{"compound": "AlCdIr₂", "space_group": "P4/mmm, no. 123", "method": "HSE03", "lowest optical phonon frequency at Γ (imaginary shown as negative) [1/cm]": 101.5}